At the HSEsol level, CaAg5BeAl5Te12 (space group C2) shows a volume of the conventional unit cell (Z = 2) of 1433 Å³.

According to PBE, KLiTaNbO6 (space group R3) has a volume of the unit cell (hexagonal axes) of 390.0 Å³, a number of formula units Z of 3 and a volume per atom of 13.00 Å³.

According to r²SCAN, Ba2In6Cd (space group P-3m1) has a cell volume V of 267.0 Å³ and a number of atoms in the cell of 9.

At the PBE level, RbKIBr (space group R3m) shows a unit cell volume (hexagonal axes) of 536.3 Å³ and a number of formula units Z of 3.

According to PBEsol, W6AlSi (space group Pm-3) has a unit cell volume of 119.5 Å³ and a number of atoms in the cell of 8.

According to MACE-MPA-0 (machine-learned potential), SrHfO3 (space group Cmcm) has a cell volume (Z = 8) of 557.1 Å³.

According to PBEsol, SiGe (space group R3) has a cell volume (hexagonal axes) of 770.9 Å³ and a number of formula units Z of 18.

At the r²SCAN level, Bi2Cd3I12 (space group P-31m) shows a unit cell volume (17 atoms) of 709.8 Å³ and a volume per atom of 41.75 Å³.

At the r²SCAN level, CuGeP2 (space group I-42d) shows a unit cell volume of 297.3 Å³ and a number of atoms in the cell of 16.

At the PBEsol level, CuLaTe2 (space group R-3m) shows a unit cell volume (hexagonal axes, Z = 3) of 331.6 Å³.

According to r2SCAN+U, KFe5O8 (space group P4_332) has a unit cell volume (Z = 4) of 633.4 Å³.

According to SevenNet-l3i5 (machine-learned potential), BaPtO3 (barium platinate) (space group P6_3mc) has a unit-cell volume of 163.7 Å³ and a number of formula units Z of 2.

At the PBEsol level, CaMnFeP2 (space group I-4m2) shows a conventional cell volume (Z = 2) of 142.3 Å³.

According to SevenNet-0 (machine-learned potential), ordered SnS0.25Se0.5Te0.25 (space group Cmmm) has a unit cell volume of 451.2 Å³ and a number of atoms in the cell of 16.

At the PET-OMat-S (machine-learned potential) level, ordered Hf0.5Ti0.5O2 (space group I4_1/amd) shows a cell volume (24 atoms) of 296.2 Å³.

According to PBEsol, Ni3Co4Ag (space group Cm) has a unit cell volume (16 atoms) of 179.5 Å³ and a volume per atom of 11.22 Å³.

At the AM05 level, ordered Cs0.5Rb0.5VN2 (space group F-43m) shows a unit cell volume (32 atoms) of 570.2 Å³.

According to vdW-DF-cx, F (elemental fluorine) (space group Cmce) (remark: doubtful: it relaxed to a cell whose proportions differ from the given one's by over 8%) has a unit cell volume of 115.7 Å³ and a number of atoms in the cell of 8.

At the HISS level, Al2Se2Te (space group Immm) shows a cell volume of 235.2 Å³, a number of atoms in the cell of 10 and a volume per atom of 23.52 Å³.

At the r2SCAN+D3(BJ)-ATM level, P2S3 (diphosphorus trisulfide) (space group P2_1/c) shows a unit cell volume (20 atoms) of 457.8 Å³.

According to r²SCAN, Na3Ti8O16 (space group Pm) has a volume of the conventional unit cell (Z = 1) of 289.7 Å³.

According to r²SCAN, ZrCuSn (space group P6_3/mmc) has a cell volume of 111.6 Å³ and a number of atoms in the cell of 6.

According to r²SCAN, ordered Mg1.5Cd0.5Ag (space group P4/mmm) has a volume of the unit cell (6 atoms) of 113.1 Å³.

At the r²SCAN level, Sc6Se2Te3S (space group C2) shows a volume of the unit cell (Z = 2) of 545.9 Å³.

According to PBE, TiMg (space group R-3m) has a unit cell volume (hexagonal axes, Z = 3) of 115.5 Å³.

At the r²SCAN level, TiNbPd4 (space group Pmmm) shows a conventional cell volume (Z = 1) of 92.13 Å³.

At the PET-OMat-S (machine-learned potential) level, PdAu3In2 (space group C2/m) shows a unit cell volume of 462.3 Å³ and a number of atoms in the cell of 24.

According to CHGNet 0.3.0 (machine-learned potential), 2H delafossite silver aluminium oxide has a volume of the unit cell (Z = 2) of 91.26 Å³.

According to LDA, Bi (elemental bismuth) (space group P4/nmm) (remark: doubtful) has a conventional cell volume (2 atoms) of 65.50 Å³.

At the BEEF-vdW level, ordered TaMn2Ge0.5Si0.5 (space group P4/mmm) (remark: doubtful) shows a unit cell volume (8 atoms) of 105.0 Å³.

At the HSE06 level, Nb2WMo (space group Fm-3m) shows a cell volume of 264.5 Å³ and a number of formula units Z of 4.

At the r²SCAN level, RhBe4Ge (space group F-43m) shows a unit-cell volume of 235.7 Å³, a number of formula units Z of 4 and a volume per atom of 9.820 Å³.